Computed values

Sc$_2$Ru (space group I4/mmm, #139) by r²SCAN => bulk modulus 87 GPa
SmMoO$_4$Br (space group P-1, #2) by r²SCAN => bulk modulus 57 GPa
ordered Ti$_{0.25}$Zr$_{0.75}$SSe (space group P3m1, #156) by rVV10 => bulk modulus 40 GPa
CaFe2Al2B (space group P4/mmm) by r²SCAN => bulk modulus 90 GPa